{"compound": "PbInI₂Cl", "space_group": "Cmcm", "method": "r2SCAN+rVV10", "average QTAIM atomic volume of Pb [Å3]": 26.1, "average QTAIM atomic volume of In [Å3]": 30.4, "average QTAIM atomic volume of I [Å3]": 46.7, "average QTAIM atomic volume of Cl [Å3]": 33.9}
{"compound": "K3Sr2NpS6", "space_group": "C2/m", "method": "r2SCAN+rVV10", "average QTAIM atomic volume of K [Å3]": 21.5, "average QTAIM atomic volume of Sr [Å3]": 18.9, "average QTAIM atomic volume of Np [Å3]": 18.4, "average QTAIM atomic volume of S [Å3]": 35.2}
{"compound": "Rb3CaCd2F9", "space_group": "P-3m1", "method": "r2SCAN", "average QTAIM atomic volume of Rb [Å3]": 25.8, "average QTAIM atomic volume of Ca [Å3]": 11.2, "average QTAIM atomic volume of Cd [Å3]": 13.7, "average QTAIM atomic volume of F [Å3]": 16.0}
{"compound": "Sc₂CSb", "space_group": "P6₃/mmc", "method": "r2SCAN", "average QTAIM atomic volume of Sc [Å3]": 10.7, "average QTAIM atomic volume of C [Å3]": 18.5, "average QTAIM atomic volume of Sb [Å3]": 32.1}
{"compound": "Nb₃SiTe₆", "space_group": "Pnma", "method": "r2SCAN+rVV10", "average QTAIM atomic volume of Nb [Å3]": 15.1, "average QTAIM atomic volume of Si [Å3]": 16.1, "average QTAIM atomic volume of Te [Å3]": 33.4}
{"compound": "Lu₅Ge₃", "space_group": "P6₃/mcm", "method": "r2SCAN", "average QTAIM atomic volume of Lu [Å3]": 18.0, "average QTAIM atomic volume of Ge [Å3]": 30.8}
{"compound": "Y₂NiC₄", "space_group": "Ibam", "method": "r2SCAN", "average QTAIM atomic volume of Y [Å3]": 13.8, "average QTAIM atomic volume of Ni [Å3]": 11.9, "average QTAIM atomic volume of C [Å3]": 12.8}
{"compound": "C₅H₇N₃S", "space_group": "P2₁/c", "method": "r2SCAN+rVV10", "average QTAIM atomic volume of C [Å3]": 7.7, "average QTAIM atomic volume of H [Å3]": 5.8, "average QTAIM atomic volume of N [Å3]": 16.9, "average QTAIM atomic volume of S [Å3]": 24.5}
{"compound": "CaBi2NbO8", "space_group": "Cmmm", "method": "r2SCAN", "average QTAIM atomic volume of Ca [Å3]": 11.6, "average QTAIM atomic volume of Bi [Å3]": 14.3, "average QTAIM atomic volume of Nb [Å3]": 9.2, "average QTAIM atomic volume of O [Å3]": 14.6}
{"compound": "ordered Sr₀.₂Ca₀.₈S", "space_group": "C2/m", "method": "r2SCAN", "average QTAIM atomic volume of Sr [Å3]": 18.0, "average QTAIM atomic volume of Ca [Å3]": 13.5, "average QTAIM atomic volume of S [Å3]": 33.6}
{"compound": "ZnSc₂F₈", "space_group": "C2/m", "method": "r2SCAN", "average QTAIM atomic volume of Zn [Å3]": 8.7, "average QTAIM atomic volume of Sc [Å3]": 8.2, "average QTAIM atomic volume of F [Å3]": 13.5}
{"compound": "BaRh₁₂Si₆", "space_group": "R3̄m", "method": "r2SCAN", "average QTAIM atomic volume of Ba [Å3]": 24.9, "average QTAIM atomic volume of Rh [Å3]": 17.4, "average QTAIM atomic volume of Si [Å3]": 9.7}
{"compound": "BaRuRhP₂", "space_group": "I4̄m2", "method": "r2SCAN", "average QTAIM atomic volume of Ba [Å3]": 25.9, "average QTAIM atomic volume of Ru [Å3]": 16.9, "average QTAIM atomic volume of Rh [Å3]": 17.1, "average QTAIM atomic volume of P [Å3]": 19.9}
{"compound": "ordered CsRbTe₀.₅Se₀.₅", "space_group": "P4mm", "method": "r2SCAN+rVV10", "average QTAIM atomic volume of Cs [Å3]": 42.1, "average QTAIM atomic volume of Rb [Å3]": 32.6, "average QTAIM atomic volume of Te [Å3]": 66.1, "average QTAIM atomic volume of Se [Å3]": 54.0}
{"compound": "Rb₃BaMg₂F₉", "space_group": "P3̄m1", "method": "r2SCAN", "average QTAIM atomic volume of Rb [Å3]": 24.6, "average QTAIM atomic volume of Ba [Å3]": 24.2, "average QTAIM atomic volume of Mg [Å3]": 4.6, "average QTAIM atomic volume of F [Å3]": 15.7}
{"compound": "CaYCuSi₃", "space_group": "Fmmm", "method": "r2SCAN", "average QTAIM atomic volume of Ca [Å3]": 13.4, "average QTAIM atomic volume of Y [Å3]": 16.1, "average QTAIM atomic volume of Cu [Å3]": 18.8, "average QTAIM atomic volume of Si [Å3]": 22.4}